Calculated properties

| compound | space group | case | theory | result |
|---|---|---|---|---|
| Li3Bi2ScS6 | C2/m | - | r2SCAN meta-GGA | nearest-neighbour Sc–S distance 2.62 Å; nearest-neighbour Li–S distance 2.67 Å; nearest-neighbour Bi–S distance 2.79 Å |
| Al$_4$BaPd | Cmcm | - | r2SCAN meta-GGA | ε$_1$ at 633 nm -7.7; imaginary part of the dielectric function at 633 nm 22 |
| Sn4AsSe6 | Cc | - | r2SCAN+rVV10 | arsenic electric field gradient (V$_{zz}$) -14.5 ×10²¹ V/m²; As-site field-gradient asymmetry parameter 0.35; As quadrupolar coupling magnitude 109 MHz; highest-frequency As NQR line 55.7 MHz |
| As$_6$GeMg$_2$SSi$_2$Zn$_2$ | P1 | - | r2SCANh | magnetization M 0.00 μB/atom |
| MgPuRbSe$_3$ | Cmcm | - | HSE06 hybrid DFT | calculated minimum vertical gap between the valence and conduction bands 2.73 eV |
| Hf$_2$S$_4$Se$_2$Sn | P3m1 | +1.5% biaxial strain in the (0001) plane | r2SCAN+rVV10 | strain energy E$_s$ 5.152 meV per atom; average in-plane stress (tensile positive) 2.354 GPa |
| Al$_2$Ga$_3$Ru | R-3m | on the lattice of Mg2RuGa3 | DFT (PBEsol) | calculated bandgap energy 0.00 eV |
| Cu2F5 | P-1 | - | r2SCAN meta-GGA | magnetization M 0.00 μB/atom |
| AgAuBr2 | C2/m | - | r2SCAN + spin-orbit coupling | valence-band spin splitting 0.00 meV; valence-band spin-splitting coefficient α 0.00 eV Å; CB spin splitting 0.00 meV; conduction band spin splitting parameter α$_c$ 0.00 eV Å |
| Ca$_3$N$_3$P | P4/mmm | on the lattice of Ca3BN3 | HSE06 hybrid DFT | density of states N(E) averaged over approximately E$_F$ ± 0.2 eV 0.246 states/eV per atom |
| BaSr3In4 | P4/mmm | - | r2SCAN meta-GGA | compression modulus 29 GPa |
| AlIn$_5$P$_6$ | R3 | - | SevenNet-0 (machine-learned potential) | elastic constant C$_{44}$ 26.76 GPa; ν$_{VRH}$ 0.291; empirical Vickers hardness estimate 4.252 GPa; polycrystalline longitudinal sound velocity 4.716 km/s; transverse elastic wave velocity in the polycrystal 2.559 km/s; θ$_D$^el 289.5 K |
| As$_2$Ga$_2$K$_2$O$_7$ | P-3m1 | - | HSE06 hybrid DFT | calculated minimum vertical gap between the valence and conduction bands 5.60 eV; calculated band gap with SOC 5.49 eV |
| CoO$_{24}$P$_6$Sb$_3$ | P1 | - | r2SCAN+U | μ$_{0M}$ 0.11 T |
| CuInTe$_2$(001) [I-42d] with a BP(100) [F-43m] overlayer, fit 2 | - | - | r2SCAN+rVV10 with HSE06 band edges | valence band offset E$_v$(BP) − E$_v$(CuInTe$_2$) -0.0876 eV; conduction band offset E$_c$(BP) − E$_c$(CuInTe$_2$) 1.03 eV |
| GeI$_3$In | Cmcm | (110) face, 12.4 Å film | DFT (PBEsol) | γ$_{surf}$ 0.18 J/m^2 |